First-principles data

compound, space group, theory, remark, result
ordered Cs₀.₅Na₀.₅I, P4/nmm, MS0, -, electron band mass 0.36 m₀
NpLi₂N₂, P-3m1, DFT (r2SCAN), -, valence-band hole effective mass within the ab plane 4.4 m₀
Hg₅BeSe₄Te₂, P3m1, DFT-PBEsol, -, VRH shear modulus G 10.64 GPa; Young's modulus (Voigt–Reuss–Hill average) 29.76 GPa; stiffness matrix element C11 56.28 GPa; stiffness matrix element C12 44.88 GPa; stiffness matrix element C13 36.74 GPa; stiffness matrix element C33 93.94 GPa
MgBaO₂, Cmcm, DFT (r2SCAN), -, effective mass of holes in the b direction 1.3 m₀; hole effective mass along [100] 1.7 m₀; effective mass of holes in the c direction 5.5 m₀
NbLiSeS, P-3m1, DFT (r2SCAN), -, Vzz at the S nucleus -2.64 ×10²¹ V/m²; ηQ(S) 0.00; unsigned quadrupole coupling constant (QCC) of S 4.42 MHz; highest S NQR frequency 2.21 MHz
YTi5, P-62m, DFT (r2SCAN), -, ρλ along the worst axis 24.2 ×10⁻¹⁶ Ω m²
NbBr₄, C2/m, r2SCAN with spin–orbit coupling, "The undoped crystal's own electrons and holes change the coefficient by 10 μV/K or more up to 10¹⁸ per cm³ at 600 K and up to 10¹⁹ at 900 K, and the second set's often at heavier doping and lower temperature too. Those values, of which some even have their sign reversed, hang on the gap, and on giving electrons and holes the same relaxation time. r2SCAN usually makes a gap too narrow. HSE06 gives these bands a gap of 1.75 eV; The holes are so heavy that they may hop rather than move in bands, which the calculation assumes", 600 K intrinsic carrier concentration 4.2e+16 cm⁻³; 900 K intrinsic carrier concentration 2e+18 cm⁻³
orthorhombic Sr₃Sn₂O₇(100) covered by cubic Ca(100), -, r2SCAN+rVV10, this method failed a lab check: work of separation, ideal work of separation (W_sep) 1.40 J/m2
cubic Ar(100) covered by tetragonal MnPd(001), -, r2SCAN+rVV10, this method failed a lab check: work of separation, ideal work of separation (W_sep) 0.21 J/m2
CrMnLaO₆, P-31c, r2SCAN+U, -, elastic stiffness C11 281 GPa; elastic stiffness C12 139 GPa; elastic stiffness C13 98.0 GPa; elastic stiffness C33 195 GPa; elastic stiffness C44 49.7 GPa; elastic stiffness C15 30.5 GPa
AlZn₂Ni, P6₃/mmc, OFR2, -, computed band gap 0.00 eV
Bi₂NiLa₆, P-62m, r2SCAN+rVV10, -, Js 0.046 T; degree of spin polarisation at the Fermi energy -8 %
ZnPt₂ScPr, F222, PBEsol+U, -, atomic volume 20.0 Å³ per atom
ZrPuAs₂, R-3m, DFT (r2SCAN), -, ε2^inter(3 eV) 11; ε2^inter(5 eV) 10
Al₄Sb₂O₉, Pbam, DFT (r2SCAN), -, shortest Al–O bond length 1.73 Å; shortest Sb–O bond length 2.01 Å
IrCoHfMg, F-43m, DFT (r2SCAN), -, computed SOC-corrected band gap 0.00 eV